Simulation summary

Crystal	Symmetry	Theory	Lowest optical phonon at the zone centre (negative if imaginary) [cm⁻¹]
CoPt$_2$Cu$_3$	Pmmm	PET-OMat-S (machine-learned potential)	62.31